With HSE06 + spin-orbit coupling, we obtain for free holes in ordered Sn0.8Ge0.2Te0.8Se0.2 (space group R3m) a thermopower at 600 K for a doping level of 1e+19 cm⁻³ of 171 μV K⁻¹ and a thermopower at 600 K for a doping level of 1e+20 cm⁻³ of 133 μV K⁻¹.

Calculations on electron carriers in AgAlCdTe3 (space group Cm) with HSE06 + spin-orbit coupling yield a thermopower at 600 K for a doping level of 1e+18 cm⁻³ of -353 μV K⁻¹, a thermopower at 600 K for a doping level of 1e+19 cm⁻³ of -182 μV K⁻¹ and a thermopower at 600 K for a doping level of 1e+20 cm⁻³ of -123 μV K⁻¹.

Calculations on electron carriers in FO4RhS (space group P-1) with r²SCAN + spin-orbit coupling yield a thermopower at 600 K for a doping level of 1e+18 cm⁻³ of -795 μV K⁻¹, a thermopower at 600 K for a doping level of 1e+19 cm⁻³ of -596 μV K⁻¹, a thermopower at 600 K for a doping level of 1e+20 cm⁻³ of -398 μV K⁻¹ and a thermopower at 600 K for a doping level of 1e+21 cm⁻³ of -204 μV K⁻¹.

Calculations on free holes in AgPbPr (space group P6_3mc) with r²SCAN + spin-orbit coupling (remark: The undoped crystal's own electrons and holes change the coefficient by 10 μV/K or more up to 10²⁰ per cm³ at 300 K, up to 10²⁰ at 600 K and up to 10²⁰ at 900 K, and the second set's often at heavier doping and lower temperature too. Those values, of which some even have their sign reversed, hang on the overlap, and on giving electrons and holes the same relaxation time. r2SCAN can close a real gap. In the DFT code and without spin-orbit coupling, HSE06 gives these bands no gap) yield a thermopower at 600 K for a doping level of 1e+18 cm⁻³ of -33 μV K⁻¹, a thermopower at 600 K for a doping level of 1e+19 cm⁻³ of -32 μV K⁻¹, a thermopower at 600 K for a doping level of 1e+20 cm⁻³ of -26 μV K⁻¹ and a thermopower at 600 K for a doping level of 1e+21 cm⁻³ of 30 μV K⁻¹.

With HSE06 + spin-orbit coupling, we obtain for electron carriers in ordered CdSn0.5Ge0.5P2 (space group I-4) a thermopower at 600 K for a doping level of 1e+18 cm⁻³ of -298 μV K⁻¹, a thermopower at 600 K for a doping level of 1e+19 cm⁻³ of -128 μV K⁻¹ and a thermopower at 600 K for a doping level of 1e+20 cm⁻³ of -76 μV K⁻¹.

With HSE06 + spin-orbit coupling, we obtain for free holes in AsIrS (space group Pca2_1) a thermopower at 600 K for a doping level of 1e+18 cm⁻³ of 730 μV K⁻¹, a thermopower at 600 K for a doping level of 1e+19 cm⁻³ of 531 μV K⁻¹, a thermopower at 600 K for a doping level of 1e+20 cm⁻³ of 335 μV K⁻¹ and a thermopower at 600 K for a doping level of 1e+21 cm⁻³ of 152 μV K⁻¹.

With r²SCAN + spin-orbit coupling, we obtain for electron carriers in AlGeSm (space group I4_1md) (remark: The undoped crystal's own electrons and holes change the coefficient by 10 μV/K or more up to 10²⁰ per cm³ at 300 K, up to 10²⁰ at 600 K and up to 10²¹ at 900 K, and the second set's often at heavier doping and lower temperature too. Those values, of which some even have their sign reversed, hang on the overlap, and on giving electrons and holes the same relaxation time. r2SCAN can close a real gap. In the DFT code and without spin-orbit coupling, HSE06 gives these bands no gap) a thermopower at 600 K for a doping level of 1e+18 cm⁻³ of 3 μV K⁻¹, a thermopower at 600 K for a doping level of 1e+19 cm⁻³ of -1 μV K⁻¹, a thermopower at 600 K for a doping level of 1e+20 cm⁻³ of -42 μV K⁻¹ and a thermopower at 600 K for a doping level of 1e+21 cm⁻³ of -92 μV K⁻¹.

Calculations on free holes in B2DyIr3 (space group P6/mmm) with r²SCAN + spin-orbit coupling (remark: The undoped crystal's own electrons and holes change the coefficient by 10 μV/K or more up to 10²¹ per cm³ at 300 K, up to 10²¹ at 600 K and up to 10²¹ at 900 K, and the second set's often at heavier doping and lower temperature too. Those values, of which some even have their sign reversed, hang on the overlap, and on giving electrons and holes the same relaxation time. r2SCAN can close a real gap. In the DFT code and without spin-orbit coupling, HSE06 gives these bands no gap) yield a thermopower at 600 K for a doping level of 1e+18 cm⁻³ of -21 μV K⁻¹, a thermopower at 600 K for a doping level of 1e+19 cm⁻³ of -21 μV K⁻¹, a thermopower at 600 K for a doping level of 1e+20 cm⁻³ of -21 μV K⁻¹ and a thermopower at 600 K for a doping level of 1e+21 cm⁻³ of -20 μV K⁻¹.

With r²SCAN + spin-orbit coupling, we obtain for electrons in MgBeSi2P4 (space group I-4) a thermopower at 600 K for a doping level of 1e+18 cm⁻³ of -502 μV K⁻¹, a thermopower at 600 K for a doping level of 1e+19 cm⁻³ of -310 μV K⁻¹, a thermopower at 600 K for a doping level of 1e+20 cm⁻³ of -163 μV K⁻¹ and a thermopower at 600 K for a doping level of 1e+21 cm⁻³ of -68 μV K⁻¹.

With r²SCAN + spin-orbit coupling, we obtain for electron carriers in Ag2AsCuS4 (space group I-4) (remark: The undoped crystal's own electrons and holes change the coefficient by 10 μV/K or more up to 10¹⁸ per cm³ at 600 K and up to 10¹⁹ at 900 K, and the second set's often at heavier doping and lower temperature too. Those values hang on the gap, and on giving electrons and holes the same relaxation time. r2SCAN usually makes a gap too narrow. HSE06 gives these bands a gap of 1.34 eV) a thermopower at 600 K for a doping level of 1e+18 cm⁻³ of -356 μV K⁻¹, a thermopower at 600 K for a doping level of 1e+19 cm⁻³ of -195 μV K⁻¹, a thermopower at 600 K for a doping level of 1e+20 cm⁻³ of -125 μV K⁻¹ and a thermopower at 600 K for a doping level of 1e+21 cm⁻³ of -76 μV K⁻¹.

Calculations on electrons in monazite-type CaSeO4 (space group P21/c) with r²SCAN + spin-orbit coupling yield a thermopower at 600 K for a doping level of 1e+18 cm⁻³ of -509 μV K⁻¹, a thermopower at 600 K for a doping level of 1e+19 cm⁻³ of -313 μV K⁻¹ and a thermopower at 600 K for a doping level of 1e+20 cm⁻³ of -136 μV K⁻¹.

With r²SCAN + spin-orbit coupling, we obtain for electron carriers in Al2Cu3GaSe6 (space group C2) a thermopower at 600 K for a doping level of 1e+18 cm⁻³ of -338 μV K⁻¹, a thermopower at 600 K for a doping level of 1e+19 cm⁻³ of -159 μV K⁻¹ and a thermopower at 600 K for a doping level of 1e+20 cm⁻³ of -51 μV K⁻¹.

Calculations on holes in CoAuSe2 (space group R-3m) with r²SCAN + spin-orbit coupling (remark: The undoped crystal's own electrons and holes change the coefficient by 10 μV/K or more up to 10²⁰ per cm³ at 300 K, up to 10²⁰ at 600 K and up to 10²¹ at 900 K, and the second set's often at heavier doping and lower temperature too. Those values, of which some even have their sign reversed, hang on the overlap, and on giving electrons and holes the same relaxation time. r2SCAN can close a real gap. HSE06 gives these bands a gap of 0.36 eV) yield a thermopower at 600 K for a doping level of 1e+18 cm⁻³ of -86 μV K⁻¹, a thermopower at 600 K for a doping level of 1e+19 cm⁻³ of -84 μV K⁻¹, a thermopower at 600 K for a doping level of 1e+20 cm⁻³ of -58 μV K⁻¹ and a thermopower at 600 K for a doping level of 1e+21 cm⁻³ of 59 μV K⁻¹.

With HSE06 + spin-orbit coupling, we obtain for holes in SbSBr (space group Pnma) a thermopower at 600 K for a doping level of 1e+18 cm⁻³ of 687 μV K⁻¹, a thermopower at 600 K for a doping level of 1e+19 cm⁻³ of 490 μV K⁻¹, a thermopower at 600 K for a doping level of 1e+20 cm⁻³ of 300 μV K⁻¹ and a thermopower at 600 K for a doping level of 1e+21 cm⁻³ of 148 μV K⁻¹.

Calculations on free holes in Ba4O10Ti3 (space group I4/mmm) with r²SCAN + spin-orbit coupling yield a thermopower at 600 K for a doping level of 1e+18 cm⁻³ of 797 μV K⁻¹, a thermopower at 600 K for a doping level of 1e+19 cm⁻³ of 598 μV K⁻¹, a thermopower at 600 K for a doping level of 1e+20 cm⁻³ of 402 μV K⁻¹ and a thermopower at 600 K for a doping level of 1e+21 cm⁻³ of 216 μV K⁻¹.

Calculations on electrons in C6H6KNaO7 (space group P-1) with r²SCAN + spin-orbit coupling (remark: The electrons are so heavy that they may hop rather than move in bands, which the calculation assumes) yield a thermopower at 600 K for a doping level of 1e+18 cm⁻³ of -759 μV K⁻¹, a thermopower at 600 K for a doping level of 1e+19 cm⁻³ of -561 μV K⁻¹, a thermopower at 600 K for a doping level of 1e+20 cm⁻³ of -362 μV K⁻¹ and a thermopower at 600 K for a doping level of 1e+21 cm⁻³ of -164 μV K⁻¹.

Calculations on free holes in CaRh2Si2 (space group I4/mmm) with r²SCAN + spin-orbit coupling (remark: The undoped crystal's own electrons and holes change the coefficient by 10 μV/K or more up to 10²¹ per cm³ at 300 K, up to 10²¹ at 600 K and up to 10²¹ at 900 K, and the second set's often at heavier doping and lower temperature too. Those values hang on the overlap, and on giving electrons and holes the same relaxation time. HSE06 gives these bands no gap) yield a thermopower at 600 K for a doping level of 1e+18 cm⁻³ of 0 μV K⁻¹, a thermopower at 600 K for a doping level of 1e+19 cm⁻³ of 0 μV K⁻¹, a thermopower at 600 K for a doping level of 1e+20 cm⁻³ of 0 μV K⁻¹ and a thermopower at 600 K for a doping level of 1e+21 cm⁻³ of 0 μV K⁻¹.

With r²SCAN + spin-orbit coupling, we obtain for electron carriers in carlfriesite (CaO8Te3) a thermopower at 600 K for a doping level of 1e+18 cm⁻³ of -625 μV K⁻¹, a thermopower at 600 K for a doping level of 1e+19 cm⁻³ of -430 μV K⁻¹, a thermopower at 600 K for a doping level of 1e+20 cm⁻³ of -257 μV K⁻¹ and a thermopower at 600 K for a doping level of 1e+21 cm⁻³ of -114 μV K⁻¹.

With HSE06 + spin-orbit coupling, we obtain for electron carriers in Cs3H5Pt (space group P4/mbm) a thermopower at 600 K for a doping level of 1e+18 cm⁻³ of -632 μV K⁻¹, a thermopower at 600 K for a doping level of 1e+19 cm⁻³ of -434 μV K⁻¹, a thermopower at 600 K for a doping level of 1e+20 cm⁻³ of -241 μV K⁻¹ and a thermopower at 600 K for a doping level of 1e+21 cm⁻³ of -79 μV K⁻¹.

With r²SCAN + spin-orbit coupling, we obtain for free holes in Ge2Mg6Si (space group Immm) (remark: The undoped crystal's own electrons and holes change the coefficient by 10 μV/K or more up to 10¹⁹ per cm³ at 600 K and up to 10²⁰ at 900 K, and the second set's often at heavier doping and lower temperature too. Those values, of which some even have their sign reversed, hang on the gap, and on giving electrons and holes the same relaxation time. r2SCAN usually makes a gap too narrow. HSE06 gives these bands a gap of 0.47 eV) a thermopower at 600 K for a doping level of 1e+18 cm⁻³ of 113 μV K⁻¹, a thermopower at 600 K for a doping level of 1e+19 cm⁻³ of 408 μV K⁻¹, a thermopower at 600 K for a doping level of 1e+20 cm⁻³ of 244 μV K⁻¹ and a thermopower at 600 K for a doping level of 1e+21 cm⁻³ of 89 μV K⁻¹.

With HSE06 + spin-orbit coupling, we obtain for electron carriers in magnesium tin nitride (space group Pna2_1) a thermopower at 600 K for a doping level of 1e+18 cm⁻³ of -379 μV K⁻¹, a thermopower at 600 K for a doping level of 1e+19 cm⁻³ of -192 μV K⁻¹ and a thermopower at 600 K for a doping level of 1e+20 cm⁻³ of -61 μV K⁻¹.

Calculations on free holes in ordered Hg0.25Cd0.75Se (space group P-43m) with r²SCAN + spin-orbit coupling (remark: The undoped crystal's own electrons and holes change the coefficient by 10 μV/K or more up to 10¹⁸ per cm³ at 600 K and up to 10¹⁹ at 900 K, and the second set's often at heavier doping and lower temperature too. Those values, of which some even have their sign reversed, hang on the gap, and on giving electrons and holes the same relaxation time. r2SCAN usually makes a gap too narrow. HSE06 gives these bands a gap of 0.94 eV) yield a thermopower at 600 K for a doping level of 1e+18 cm⁻³ of 526 μV K⁻¹, a thermopower at 600 K for a doping level of 1e+19 cm⁻³ of 409 μV K⁻¹, a thermopower at 600 K for a doping level of 1e+20 cm⁻³ of 223 μV K⁻¹ and a thermopower at 600 K for a doping level of 1e+21 cm⁻³ of 96 μV K⁻¹.

With HSE06 + spin-orbit coupling, we obtain for free holes in calcium cyanamide (space group R-3m) a thermopower at 600 K for a doping level of 1e+18 cm⁻³ of 667 μV K⁻¹, a thermopower at 600 K for a doping level of 1e+19 cm⁻³ of 470 μV K⁻¹, a thermopower at 600 K for a doping level of 1e+20 cm⁻³ of 276 μV K⁻¹ and a thermopower at 600 K for a doping level of 1e+21 cm⁻³ of 111 μV K⁻¹.

With HSE06 + spin-orbit coupling, we obtain for holes in InF (space group P4/nmm) a thermopower at 600 K for a doping level of 1e+18 cm⁻³ of -16 μV K⁻¹, a thermopower at 600 K for a doping level of 1e+19 cm⁻³ of -16 μV K⁻¹, a thermopower at 600 K for a doping level of 1e+20 cm⁻³ of -15 μV K⁻¹ and a thermopower at 600 K for a doping level of 1e+21 cm⁻³ of -1 μV K⁻¹.

With r²SCAN + spin-orbit coupling, we obtain for free holes in GeNiZr (space group Pnma) (remark: The undoped crystal's own electrons and holes change the coefficient by 10 μV/K or more up to 10²¹ per cm³ at 300 K, up to 10²¹ at 600 K and up to 10²¹ at 900 K, and the second set's often at heavier doping and lower temperature too. Those values, of which some even have their sign reversed, hang on the overlap, and on giving electrons and holes the same relaxation time. HSE06 gives these bands no gap) a thermopower at 600 K for a doping level of 1e+18 cm⁻³ of -53 μV K⁻¹, a thermopower at 600 K for a doping level of 1e+19 cm⁻³ of -53 μV K⁻¹, a thermopower at 600 K for a doping level of 1e+20 cm⁻³ of -47 μV K⁻¹ and a thermopower at 600 K for a doping level of 1e+21 cm⁻³ of 13 μV K⁻¹.

Calculations on free holes in α-hafnium nitride bromide with HSE06 + spin-orbit coupling yield a thermopower at 600 K for a doping level of 1e+18 cm⁻³ of 569 μV K⁻¹, a thermopower at 600 K for a doping level of 1e+19 cm⁻³ of 371 μV K⁻¹, a thermopower at 600 K for a doping level of 1e+20 cm⁻³ of 174 μV K⁻¹ and a thermopower at 600 K for a doping level of 1e+21 cm⁻³ of 38 μV K⁻¹.

With HSE06 + spin-orbit coupling, we obtain for electron carriers in GePtSr (space group P2_13) a thermopower at 600 K for a doping level of 1e+18 cm⁻³ of 13 μV K⁻¹, a thermopower at 600 K for a doping level of 1e+19 cm⁻³ of 13 μV K⁻¹, a thermopower at 600 K for a doping level of 1e+20 cm⁻³ of 13 μV K⁻¹ and a thermopower at 600 K for a doping level of 1e+21 cm⁻³ of 12 μV K⁻¹.

With r²SCAN + spin-orbit coupling, we obtain for electron carriers in rhombohedral AlBiO3 (space group R3c) a thermopower at 600 K for a doping level of 1e+18 cm⁻³ of -586 μV K⁻¹, a thermopower at 600 K for a doping level of 1e+19 cm⁻³ of -388 μV K⁻¹, a thermopower at 600 K for a doping level of 1e+20 cm⁻³ of -199 μV K⁻¹ and a thermopower at 600 K for a doping level of 1e+21 cm⁻³ of -63 μV K⁻¹.

Calculations on electrons in MgAlBO4 (space group Pnma) with r²SCAN + spin-orbit coupling yield a thermopower at 600 K for a doping level of 1e+18 cm⁻³ of -486 μV K⁻¹, a thermopower at 600 K for a doping level of 1e+19 cm⁻³ of -291 μV K⁻¹ and a thermopower at 600 K for a doping level of 1e+20 cm⁻³ of -119 μV K⁻¹.

With r²SCAN + spin-orbit coupling, we obtain for holes in LiBa2AlS4 (space group P21/m) a thermopower at 600 K for a doping level of 1e+18 cm⁻³ of 658 μV K⁻¹, a thermopower at 600 K for a doping level of 1e+19 cm⁻³ of 460 μV K⁻¹, a thermopower at 600 K for a doping level of 1e+20 cm⁻³ of 266 μV K⁻¹ and a thermopower at 600 K for a doping level of 1e+21 cm⁻³ of 94 μV K⁻¹.

Calculations on electron carriers in ordered Hf0.5Ti0.5O2 (space group I4_1md) with HSE06 + spin-orbit coupling yield a thermopower at 600 K for a doping level of 1e+18 cm⁻³ of -837 μV K⁻¹, a thermopower at 600 K for a doping level of 1e+19 cm⁻³ of -639 μV K⁻¹, a thermopower at 600 K for a doping level of 1e+20 cm⁻³ of -441 μV K⁻¹ and a thermopower at 600 K for a doping level of 1e+21 cm⁻³ of -244 μV K⁻¹.

Calculations on holes in LiSr3NbO6 (space group R-3c) with HSE06 + spin-orbit coupling yield a thermopower at 600 K for a doping level of 1e+18 cm⁻³ of 797 μV K⁻¹, a thermopower at 600 K for a doping level of 1e+19 cm⁻³ of 598 μV K⁻¹, a thermopower at 600 K for a doping level of 1e+20 cm⁻³ of 401 μV K⁻¹ and a thermopower at 600 K for a doping level of 1e+21 cm⁻³ of 207 μV K⁻¹.